Calculated properties

CsKCu₂C₄ [P4/mmm], on the lattice of KRbCu2C4; DFT-PBEsol; median optical excitation energy 4.136 eV